B₂BaCdO₅ in C2 | r²SCAN | lowest ω_opt(Γ) (< 0 if imaginary): 51.44 cm⁻¹ | average electronic part of the relative permittivity: 3.004 | orientationally averaged refractive index in the long-wavelength limit: 1.733
AlPdRhZn in P4mm, 6 GPa | HISS | lowest ω_opt(Γ) (< 0 if imaginary): 135.4 cm⁻¹
AgCa₄Pd in P4/mcc | r²SCAN | light transmittance τ_v of a 10 nm layer: 59 % | bandwidth of hyperbolic dispersion: 0.00 eV | ⟨ε_2^inter⟩ (800–2500 nm): 28
B2 CoAl in Pm-3m | optB86b-vdW | net magnetic moment μ: 0.0 μB per atom
Ir₂Ti in Cmmm | r²SCAN | lowest ω_opt(Γ) (< 0 if imaginary): 85.97 cm⁻¹
Cu₂S₃Sn in Imm2 | r²SCAN | CIELAB lightness L*: 57 | CIELAB red-green coordinate a*: 0.00 | yellowness (b*): -1 | chroma C*: 1
SrGe(PO4)2 in C2/m | r²SCAN | elastic tensor component C11: 141 GPa | elastic tensor component C12: 71.1 GPa | elastic tensor component C13: 28.5 GPa | elastic tensor component C22: 287 GPa | elastic tensor component C23: 57.5 GPa | elastic tensor component C33: 142 GPa
Pb2CaSbBr2Cl in P4/mmm | HSE | theoretical band-gap energy: 0.0 eV
YB₁₂ on top of Ga₂AsP(110) | r²SCAN | interfacial energy σ: 1.65 J m-2
C₅H₄Cl₂OS₂ in C2/c | r2SCAN+D3(BJ) | V/N: 14 Å³ per atom
Ge₂SnTe₃Y₆ in C2/m | HSE | theoretical fundamental gap including spin–orbit effects: 0.00 eV
CmAtBr₂ in C2/m | r2SCAN+rVV10 | electron density-of-states effective mass: 28 mₑ | N_C (300 K): 3.6e+21 per cm³ | splitting between the lowest CB and the next like-spin CB: 0.03 eV | valence-band hole effective mass: 1.0 mₑ | in-plane hole effective mass m*_h,∥: 1.3 mₑ | density of states effective mass of holes: 1.5 mₑ
V6RuIr5 in Cmmm | r²SCAN | average V Bader charge: 1.19 e | average Ru Bader charge: -0.78 e | average Ir Bader charge: -1.27 e
Cu₂GdGe₂ in I4/mmm | PET-OMat-S (machine-learned potential) | G_VRH: 51.65 GPa | Hill-averaged Young's modulus: 131.4 GPa | C11: 168.6 GPa | C12: 40.77 GPa | C13: 72.51 GPa | C33: 156.8 GPa
Co₂Fe₅ in I4/mmm | r²SCAN | optical dielectric constant (real part, 633 nm): -1.4 | Im(ε) at 633 nm: 19
Mn₃S₈Ti₃ in R-3m | r²SCAN | net magnetic moment μ: 0.2 μB per atom